When hafnium dioxide in C2/m is calculated with DFT-r2SCAN, the unit cell volume is 261.1 Å³ and the number of atoms in the cell is 18.
We ran MACE-MPA-0 (machine-learned potential) on K₃AgCr₂O₈ (potassium silver chromium oxide) in P3̄m1 and found that its cell volume (14 atoms) is 239.8 Å³.